Computed values

At the r2SCAN+rVV10 level, As₂Ba₃ (#164) shows a conventional cell volume of 187.2 Å³ and a number of atoms in the cell of 5.

According to r2SCAN meta-GGA, CuAl4 (I4/m) has a conventional cell volume (10 atoms) of 149.7 Å³.

According to r2SCAN+rVV10, zincblende MgS has a conventional cell volume of 180.0 Å³ and a number of formula units Z of 4.

According to r2SCAN meta-GGA, HfPd₃ (#221) has a conventional cell volume (4 atoms) of 63.10 Å³.

At the DFT (PBEsol) level, Pb3ZrHf2O9 (Cm) shows a conventional cell volume (30 atoms) of 430.0 Å³.

According to DFT (PBEsol), Ni₂PdPt (#12) has a conventional cell volume of 102.8 Å³ and a number of atoms in the cell of 8.

At the DFT (PBE) level, Cu2Sb-type Mn₂Sb shows a conventional cell volume of 99.31 Å³ and a number of atoms in the cell of 6.

At the DFT (PBE) level, ordered ZnS₀.₂₅Se₀.₇₅ (#6) shows a conventional cell volume (8 atoms) of 182.5 Å³.

According to r2SCAN meta-GGA, Cs₂Mg₂O₁₂PtSb₂Ti (#3) has a conventional cell volume (Z = 3) of 928.8 Å³.

At the r2SCAN meta-GGA level, ZrRuO4 (Cmmm) shows a conventional cell volume (Z = 2) of 141.2 Å³.

According to DFT-LDA, W4SeTe7 (Pm) has a conventional cell volume of 286.9 Å³ and a number of formula units Z of 1.

According to r2SCAN meta-GGA, rorisite (CaClF) (#129) has a conventional cell volume (6 atoms) of 102.9 Å³.

At the r2SCAN meta-GGA level, half-Heusler HfNiSn (F-43m) shows a conventional cell volume (Z = 4) of 223.7 Å³.

According to r2SCAN meta-GGA, CoFe₅ (#164) has a conventional cell volume (6 atoms) of 69.06 Å³ and a volume per atom of 11.51 Å³.

According to r2SCAN meta-GGA, La5IrIn (P4/mmm) has a conventional cell volume of 218.5 Å³ and a number of formula units Z of 1.

According to SevenNet-0+D3(BJ) (machine-learned potential), Cs2AgBiBr6 (I4/mmm) has a conventional cell volume of 723.2 Å³ and a number of atoms in the cell of 20.

At the DFT (PBEsol) level, Cu₂Te₃Zr (#12) shows a conventional cell volume (24 atoms) of 577.0 Å³.

At the r2SCAN meta-GGA level, PSiTa (#129) shows a conventional cell volume of 90.57 Å³ and a number of formula units Z of 2.

According to DFT (PBEsol), Cs2GeF2Br2Cl2 (Fmmm) has a conventional cell volume (Z = 4) of 1066 Å³.

According to r2SCAN meta-GGA, Hf₂N₃Sc (#164) has a conventional cell volume (6 atoms) of 68.94 Å³ and a volume per atom of 11.49 Å³.

According to DFT (PBEsol), FePt₅ (#65) has a conventional cell volume of 174.9 Å³ and a number of atoms in the cell of 12.

According to HSE06 hybrid DFT, BInO₃ (#163) has a conventional cell volume of 210.8 Å³ and a number of formula units Z of 4.

At the MACE-MPA-0 (machine-learned potential) level, AuFe₄Ti₅ (#123) shows a conventional cell volume of 138.5 Å³ and a number of atoms in the cell of 10.

At the OFR2 level, MoTa₄ (#166) shows a conventional cell volume (hexagonal axes, 15 atoms) of 258.6 Å³ and a volume per atom of 17.24 Å³.